Simulation summary

r2SCAN+rVV10 predicts that Br6KNaNb (space group P-31c) has an EFG tensor eigenvalue Vzz for K of -0.29 ×10²¹ V/m², an asymmetry parameter η of the K EFG tensor of 0.89, a magnitude of the K quadrupole coupling constant of 0.424 MHz, a frequency of the uppermost K NQR line of 0.238 MHz, an EFG tensor eigenvalue Vzz for Na of 0.21 ×10²¹ V/m² and an asymmetry parameter η of the Na EFG tensor of 0.22. DFT-r2SCAN predicts that AlFe2Zr (space group Fm-3m) has a wavelength at the reflectance minimum of 550 nm and a reflectance R(λ_dip) of 42 %. r2SCAN+U gives B2FeInO6 (space group R-3) (temp. 300 K) a frequency below which phonons contribute 50% of κL of 82 cm⁻¹ and a frequency below which phonons contribute 90% of κL of 217 cm⁻¹. DFT-r2SCAN predicts that amorphous Zr51Si29N20 (remark: a learned potential made the glass; this method failed its lab check) has a thermal conductivity at 600 K of 6.44 W/mK. MACE-MPA-0 (machine-learned potential) predicts that L12 Ni3Pt (+2% (111) biaxial strain) has an atomic volume of 12.5 Å^3/atom. DFT-r2SCAN gives the (11-24) surface of AlGdZn (space group P63/mmc) an E_surf of 1.26 J/m². DFT-r2SCAN predicts that Zr3PdCu2 (space group P4/mmm) has an electron occupation of the 4d subshell per zirconium atom of 3.1, an occupied Zr 4d band centre relative to EF of -2.13 eV, an electron occupation of the 4d subshell per palladium atom of 9.2, an occupied Pd 4d band centre relative to EF of -3.86 eV, an electron occupation of the 3d subshell per copper atom of 9.6 and an occupied Cu 3d band centre relative to EF of -3.36 eV. HSE06+SOC gives S2SrTe (space group C2/c) a Seebeck coefficient at zero doping and 900 K with 1/τ(E) ∝ DOS(E) of -794 μV/K.